Computed values

Rb2FeZnF6 in R3m / PBE+U / conventional cell volume (hexagonal axes, Z = 6): 955.8 Å³
HgAl4As4S in R3m / r²SCAN+D3(BJ) / cell volume V (hexagonal axes, Z = 3): 691.0 Å³
RuS4 in C2/c / LDA (remark: doubtful: it relaxed to a cell whose proportions differ from the given one's by over 8%) / volume of the conventional unit cell (20 atoms): 378.0 Å³
germanium disulfide in I4_1/acd / HSE06 / unit cell volume (96 atoms): 2571 Å³ / volume per atom: 26.78 Å³
B3Sb2As in Imm2 / PBEsol / unit cell volume (Z = 2): 197.0 Å³ / volume per atom: 16.42 Å³
Sr2IrPtN in P4/mmm / r²SCAN / unit cell volume (5 atoms): 107.7 Å³
BaLu2S4 in Pnma / r²SCAN+rVV10 / volume of the unit cell (28 atoms): 683.2 Å³
CaNi(SeO4)2 in R-3 / r²SCAN+U / volume of the conventional unit cell (hexagonal axes, 36 atoms): 433.4 Å³
SrLaAgSn in F-43m / LAK / volume of the unit cell: 513.1 Å³ / number of atoms in the cell: 16
gallium antimonide in P4/mmm / PBE+D3(BJ) / conventional cell volume (2 atoms): 47.50 Å³
AlTiSiN in P6_3mc / SCAN+rVV10 / cell volume V (Z = 2): 95.75 Å³ / volume per atom: 11.97 Å³
ordered Cd0.25Zn0.75Te in R3m / PBE / volume of the unit cell (hexagonal axes, 24 atoms): 748.7 Å³
BaLaAuTe3 in Cmcm / PBEsol / volume of the conventional unit cell (24 atoms): 778.5 Å³
Gd3TcO7 in Amm2 / r²SCAN / cell volume (Z = 4): 587.0 Å³
Sn2Ge13Si in P3m1 / r²SCAN / volume of the unit cell: 385.4 Å³ / number of formula units Z: 1
CrMn2Co3B3 in Pmma / r²SCAN / conventional cell volume (Z = 2): 166.3 Å³